Calculated properties

1. TaIr2Zn (space group I4/mmm): r²SCAN E_form -0.64 eV/atom
2. TiSbS4 (space group C2/m): r²SCAN+rVV10 modulus of rigidity 24.4 GPa, Young's modulus of elasticity 60.1 GPa, Poisson's ratio (μ) 0.23, crystal density 3.80 g/cm3, K 26.9 GPa, universal elastic anisotropy (A_U) 5.0